HSE06 gives Al2BeN4Si (No. 121) a conventional cell volume (Z = 2) of 149.8 Å³.
HSE06+D3 gives CaGe2K2O12Te2 (No. 12) a volume of the unit cell (38 atoms) of 498.6 Å³ and a volume per atom of 13.12 Å³.